Within r2SCAN, copper selenophosphate (Pmn2<sub>1</sub>) is found to have an ε<sub>∞</sub> (r2SCAN) of 12.42.
Ag<sub>4</sub>PbMg<sub>7</sub>Ga<sub>4</sub>Se<sub>16</sub> (P-4) was studied in r2SCAN, where its ε<sub>∞</sub> (r2SCAN) equals 5.83.
CaGeO3 (P21/c) was studied in r2SCAN, where its ε<sub>∞</sub> (r2SCAN) equals 3.14.
Within r2SCAN, Li2Mg2Ge5O13 (P-1) is found to have an ε<sub>∞</sub> (r2SCAN) of 2.87.
Within r2SCAN, Rb<sub>2</sub>TeS<sub>2</sub> (Cmc2<sub>1</sub>) is found to have an ε<sub>∞</sub> (r2SCAN) of 5.04.
Within r2SCAN, NaB<sub>3</sub>C (Pnma) is found to have an ε<sub>∞</sub> (r2SCAN) of 6.67.
AgGaTe2 (I-42d) was studied in r2SCAN, where its ε<sub>∞</sub> (r2SCAN) equals 9.92. In the lab, it shows an electronic permittivity of 11 (along c, 300 K).
Ti<sub>2</sub>SnO<sub>6</sub> (Pbcn) was studied in r2SCAN, where its ε<sub>∞</sub> (r2SCAN) equals 5.72.